compound  space group  theory  remark  total spin moment per formula unit [μB]
Al2Hg7Cl8  P-1  r2SCAN+D4  -  0.00
Pt3NiCo4  Cm  GGA-PBEsol  another spin order may be lower  9.08
Ta3Sn3In4S20  P1  r²SCAN  -  0.00
InCa3S4  I4/mmm  r2SCAN+rVV10  -  0.00
Fe4CuLa3Sr2O15  R-3m  r2SCAN+U  -  16.0
Al3Fe3Se4O4  R3m  GGA-PBE  another spin order may be lower  9.17
Ga2GeSe  I-42d  r²SCAN  -  0.00
GdScSi  I4/mmm  r²SCAN  -  8.06
Cr3Zr4N7  C2/m  HSE  another spin order may be lower  8.01
FeZnGe2O6  P2_1/c  r2SCAN+U  -  0.00
CsAu3Sb2  R-3m  r²SCAN  -  0.00
Mo2WO6  P4_2/mnm  r2SCAN+U  -  0.00
Mn8Co4Cd3LiS16  P-4m2  r²SCAN  -  27.00
AlCd2AgTe4  I-42m  r²SCAN  -  0.00
PtMnSe2S2  P2/m  LDA (VWN)+U  not the ground state  3.04
YB2C2  Pbam  GGA-PBEsol  -  0.00
Sc2FeRh4SiB2  P4/mbm  r²SCAN  the magnetic order is undecided  0.25
PdCu2Ti  P4/mmm  HISS  another spin order may be lower  1.90
WV2C3  Amm2  WC  another spin order may be lower  0.57
VTiO4  P2_1/c  revTPSS  other calculations of this phase find no net moment  1.00
TaFeSr2O6  Fm-3m  WC  other calculations of this phase find no net moment  4.93
Cu5La4BaO13  P4/m  r²SCAN  -  0.00
Ta2TiTe4  C2/m  HSE  other calculations of this phase find no net moment  1.57
SnY  I4_1/amd  r²SCAN  -  0.00